DFT (r2SCAN) predicts that FeRh7 (Fm-3m) has a calculated band gap of 0.00 eV. r2SCANh predicts that CsSnBi (C2221) has an energy of formation of -0.39 eV/atom. DFT (r2SCAN) gives La4Mg3Co2 (P2/m, No. 10) an elastic constant (C46) of -4.6 GPa. r2SCAN+U predicts that In2AlMoO6 (R3, No. 146) (calculated at 600 K) has a lattice thermal conductivity within one 100 nm grain (a) of 3.7 W/(m K), a lattice thermal conductivity within one 100 nm grain (b) of 3.7 W/(m K) and a lattice thermal conductivity within one 100 nm grain (c) of 3.4 W/(m K).